zinc blende GeSi [F-43m], (P_Ge–As_Si) defect complex, long-range-ordered alloy; HSE06 (remark: As_Si–P_Ge(+2) can rearrange into a lower defect; As_Si–P_Ge can rearrange into a lower defect; shallow levels aren't counted); most positive stable net charge: 2 e
CaBeB14 [Imma]; r2SCAN; me*[010]: 0.31 m_e; conduction-band effective mass along c: 0.35 m_e; electron m* (∥ a): 0.48 m_e
PtSbSe [Pmn21]; OFR2 (remark: doubtful: it includes the strain energy of another functional's geometry); formation enthalpy: -0.4 eV per atom
Ag2In2SSe3 [C2]; r²SCAN+rVV10; per-atom electron population of the occupied Ag(4d) states: 9.8; occupied Ag 4d band center relative to the valence band maximum: -3.18 eV; per-atom electron population of the occupied In(5s) states: 1.0; occupied In 5s band center relative to the valence band maximum: -6.38 eV; per-atom electron population of the occupied In(5p) states: 1.6; per-atom electron population of the occupied Se(4p) states: 4.6
CsMgSb [P4/nmm]; PET-OMat-S+D3(BJ) (machine-learned potential); K0: 21 GPa
Ge2Mn13 [P-1], (001) facet; r2SCAN; specific surface energy: 1.5 J/m^2
S5Sn2Tl2 [C2/c]; r²SCAN+rVV10 and r²SCAN; electron–LO-phonon coupling constant αe: 2.02; conduction-band polaron binding energy: 47 meV; electron-polaron mass m_pol: 1.2 m_e; mean longitudinal optical phonon energy: 23 meV
InIrO4 [P21/c]; LDA+U; electronic density of states near the Fermi level (within about 0.4 eV): 0.524 states/eV per atom
In5Rh2Y4 [P2/m]; r2SCAN; spectral position of the reflectivity minimum: 440 nm; dip reflectance: 45 %
CSc6Se5 [C2/m]; r2SCAN; spectral position of the reflectivity minimum: 540 nm; dip reflectance: 17 %
BeK2O2 [P21/c]; r²SCAN + spin-orbit coupling; valence-band spin splitting: 0.00 meV; valence-band spin-splitting constant: 0.00 eV Å; spin splitting of the conduction band: 0.00 meV; conduction-band spin-splitting constant α: 0.00 eV Å
Hf4Ti2CN5 [P1], neutral C-on-N antisite (site 3 of 5), 24-atom cell; r2SCAN; average outward displacement of the defect's nearest neighbors: -0.016 Å; displacement d_max of the most displaced host atom: 0.029 Å